tetragonal Cu$_{2}$ZnO$_{3}$ in No. 119, double counting: following, kelvin: 600
functional: PBEsol+DMFT at 600 K, paramagnetic
largest PM-state long-lived site magnetic moment along one axis calculated with DMFT: 0.8 Bohr magnetons
maximum root-mean-square z component of the instantaneous local moment in DMFT: 0.94 Bohr magnetons

orthorhombic RbK₂FeO₄ in #42, double counting: following, kelvin: 600
functional: PBEsol+DMFT at 600 K, paramagnetic
largest PM-state long-lived site magnetic moment along one axis calculated with DMFT: 2.7 Bohr magnetons
maximum root-mean-square z component of the instantaneous local moment in DMFT: 3.00 Bohr magnetons

monoclinic lithium nickel oxide (LiNiO$_{2}$) in No. 14, u: 8.8, double counting: following, kelvin: 600
functional: PBEsol+DMFT at 600 K with U = 8.8 eV, paramagnetic
largest PM-state long-lived site magnetic moment along one axis calculated with DMFT: 1.0 Bohr magnetons
maximum root-mean-square z component of the instantaneous local moment in DMFT: 1.35 Bohr magnetons

tetragonal BeMnSiO$_{4}$ in No. 82, double counting: following, kelvin: 600
functional: PBEsol+DMFT at 600 K, paramagnetic
largest PM-state long-lived site magnetic moment along one axis calculated with DMFT: 4.9 Bohr magnetons
maximum root-mean-square z component of the instantaneous local moment in DMFT: 4.88 Bohr magnetons